According to r2SCAN meta-GGA, monoclinic Ta₂SnO₆ [C2/c, No. 15] has a unit cell volume (36 atoms) of 467.6 Å³.